formula; symmetry; case; theory; remark; result
TiAl3-type Pd3In; I4/mmm; -; r2SCAN; -; "interband ε2 (3 eV) 9.2; interband ε2 (5 eV) 5.0"
ordered Hf0.5Zr0.5O2; Pc; (W(Hf)–Sr(Hf)) defect complex, alloy with ordered site occupancy; PBE0; "some electrons of Sr_Hf–W_Hf(-5) may be the host's own; Sr_Hf–W_Hf(-5) may not be converged; some electrons of W_Hf(-3) may be the host's own"; binding energy (positive if they attract) (Sr_Hf(-2) + W_Hf(-3) → Sr_Hf–W_Hf(-5)) -0.47 eV